formula & space group & case & theory & remark & result \\
\hline
CrGeIrO6 & P42nm & - & r2SCAN+U & - & fully spin-polarised energy range at the top of the valence band 0.06 eV; opposite-spin CBM relative to the overall CBM 2.52 eV \\
Cu(111) on top of anti-CdI2-structured Nb2C(01−11) & - & - & r2SCAN+rVV10 & - & interfacial work of separation 3.26 J/m²; work of adhesion (capped at twice the metal surface energy) 3.26 J/m²; equilibrium contact angle 41 deg; separation between the metal and substrate slabs 2.13 Å \\
Na2CrZr2S6 & C2/m, #12 & - & r²SCAN & - & atomic volume 21 Å3/atom \\
BiCu3S4 & Pmn2_1, #31 & (230) face & r²SCAN & - & workfunction 5.3 eV \\
Ba7Al4Si9 & Fmm2 & - & r²SCAN & - & DOS(EF) 0.32 per eV per atom \\
CdPb2S3 & Immm, #71 & ε_biax = +0.8% in the (001) plane & GW (G0W0 from r2SCAN) & - & calculated band-gap energy 1.3 eV \\
Ru7Si2O12 & C2/c & - & LAK & doubtful: it includes the strain energy of another functional's geometry & ΔHf -1.3 eV/atom \\
strontium zirconium selenide & Pnma, #62 & - & r2SCAN and r2SCAN+rVV10 & - & ωLO,max 276 cm⁻¹ \\
PbAlTeO6 & P-31c, #163 & - & r²SCAN & - & Drude plasma energy ħΩ_p 2.59 eV; root-mean-square Fermi velocity 3.65 ×10⁵ m/s; bulk resistivity × electron mean free path 28.4 ×10⁻¹⁶ Ω m²; smallest principal plasma frequency 2.30 eV; Drude plasma energy (maximum over directions) 3.09 eV; product of resistivity and electron mean free path along the most favourable axis 21.4 ×10⁻¹⁶ Ω m² \\
sulfohalite (Na6(SO4)2ClF) & - & hole carriers & HSE06 + spin-orbit coupling & The holes are so heavy that they may hop rather than move in bands, which the calculation assumes & absolute Seebeck coefficient S(T = 900 K) at doping level N = 1e+18 cm⁻³ 928 μV/K; absolute Seebeck coefficient S(T = 900 K) at doping level N = 1e+19 cm⁻³ 730 μV/K; absolute Seebeck coefficient S(T = 900 K) at doping level N = 1e+20 cm⁻³ 531 μV/K; absolute Seebeck coefficient S(T = 900 K) at doping level N = 1e+21 cm⁻³ 330 μV/K \\
Sr2MgAg7 & P-4m2, #115 & - & r²SCAN & - & optical reflectivity R at 450 nm 72 %; optical reflectivity R at 550 nm 78 %; optical reflectivity R at 633 nm 78 %; optical reflectivity R at 650 nm 79 % \\
Ba2TiSe5 & P2_1/c, #14 & - & r2SCAN+rVV10 & - & electron occupation of the 5p subshell per barium atom 6.0; occupied Ba 5p band centre relative to the VBM -12.31 eV; electron occupation of the 3d subshell per titanium atom 2.7; occupied Ti 3d band centre relative to the VBM -1.96 eV; electron occupation of the 4p subshell per selenium atom 4.8; occupied Se 4p band centre relative to the VBM -1.90 eV \\
clinopyroxene NaScGe2O6 & - & - & r²SCAN & - & average phonon frequency of the Na atoms 168 cm⁻¹; average phonon frequency of the Sc atoms 293 cm⁻¹; average phonon frequency of the Ge atoms 301 cm⁻¹; average phonon frequency of the O atoms 463 cm⁻¹ \\
ScCoPtGa & F-43m, #216 & - & r²SCAN & - & Co spin moment magnitude (with SOC) 1.59 μ_B \\
IrPtSi2 & Pmc21 & - & r²SCAN & - & second-order elastic constant C11 316 GPa; second-order elastic constant C12 161 GPa; second-order elastic constant C13 125 GPa; second-order elastic constant C22 350 GPa; second-order elastic constant C23 127 GPa; second-order elastic constant C33 433 GPa \\
half-Heusler ScPtSb & F-43m & C on Sb's site, in the growth that favours it most & r2SCAN with HSE06 band edges & - & formation energy (charge +1, Fermi level at VBM) 5.39 eV; formation energy (charge 0, Fermi level at VBM) 4.84 eV; formation energy (charge -1, Fermi level at VBM) 4.86 eV \\